Compound & Symmetry & Functional & Remark & Result \\
\hline
monoclinic In5Ga3Te2Se4S2 & Pm & HSE06+D3 & - & conventional cell volume 458.3 Å³; number of atoms in the cell 16 \\
famatinite InGa3As4 & - & hybrid DFT (HSE06) & - & cell volume 387.8 Å³; number of atoms in the cell 16 \\
monoclinic Si2CGe & Pm & DFT (PBE) & - & cell volume 182.6 Å³; number of atoms in the cell 12; volume per atom 15.21 Å³ \\
trigonal Mg4GeSiO8 & P3m1 & rigid-ion Morse (force field) & - & cell volume V 155.3 Å³; number of atoms in the cell 14 \\
hexagonal ScPt2Zn3 & P6/mmm & hybrid DFT (HSE06) & - & unit cell volume 98.09 Å³; number of formula units Z 1 \\
Pt2InGa & Pmmn & DFT (r2SCAN) & - & cell volume 147.0 Å³; number of formula units Z 2; volume per atom 18.37 Å³ \\
orthorhombic SnGeO4 & Cmmm & DFT (PBE) & - & volume of the conventional unit cell (12 atoms) 138.0 Å³ \\
Rb2ScPaSe4 & P2/m & r2SCAN+rVV10 & - & cell volume (8 atoms) 231.4 Å³ \\
tetragonal indium germanate & P4_32_12 & DFT (PBEsol) & - & cell volume V (44 atoms) 533.8 Å³ \\
triclinic Cd4As3P5 & P1 & DFT (r2SCAN) & - & cell volume 298.9 Å³; number of atoms in the cell 12; volume per atom 24.90 Å³ \\
α-germanium telluride & - & r2SCAN+D4 & - & conventional cell volume (hexagonal axes, 6 atoms) 167.9 Å³; volume per atom 27.99 Å³ \\
tetragonal LaNbO & P4/nmm & DFT (r2SCAN) & - & unit cell volume 841.4 Å³; number of formula units Z 16 \\
Ca2OsBiO6 & R-3 & hybrid DFT (HSE06) & - & unit cell volume (hexagonal axes, 30 atoms) 413.0 Å³; volume per atom 13.77 Å³ \\
orthorhombic Tl2BiNpO8 & Cmmm & DFT (r2SCAN) & - & volume of the conventional unit cell 353.3 Å³; number of formula units Z 2; volume per atom 14.72 Å³ \\
CdCuAs & I41md & DFT (r2SCAN) & - & volume of the unit cell (12 atoms) 229.1 Å³ \\
Ti5Fe2Ru8Sn2Si3 & I4/mmm & r2SCAN+rVV10 & - & cell volume (40 atoms) 545.2 Å³; volume per atom 13.63 Å³ \\
tetragonal Mg2SSe & I-42d & hybrid DFT (HSE06) & - & volume of the unit cell 391.4 Å³; number of atoms in the cell 16; volume per atom 24.46 Å³ \\
alpha-LiBi & - & r2SCAN+rVV10 & - & unit cell volume (2 atoms) 47.02 Å³ \\
trigonal IrTeI & P3m1 & rev-vdW-DF2 & - & unit-cell volume 82.44 Å³; number of formula units Z 1; volume per atom 27.48 Å³ \\
orthorhombic dicalcium plumbide & Pnma & DFT (r2SCAN) & - & unit-cell volume (12 atoms) 390.7 Å³ \\
Ga7AlP2As6 & R3 & PET-OMat-S+D3(BJ) (machine-learned potential) & - & conventional cell volume (hexagonal axes) 975.4 Å³; number of formula units Z 3 \\
monoclinic BaSrZrO4 & C2/m & DFT (r2SCAN) & - & volume of the conventional unit cell (Z = 4) 453.6 Å³ \\
cubic NbTiCo4 & F-43m & DFT (r2SCAN) & doubtful & unit cell volume 303.4 Å³; number of atoms in the cell 24 \\
tetragonal CdIn2SnBi4 & I-42m & r2SCAN+rVV10 & - & cell volume 603.0 Å³; number of atoms in the cell 16 \\